DFT results

With r2SCAN+rVV10, we obtain for orthorhombic PdLaSb3 in Pbcm a formation energy per atom of -0.83 eV per atom.
Calculations on Sn5Ge4 in C2/m with r2SCAN yield a formation energy per atom of 0.03 eV per atom.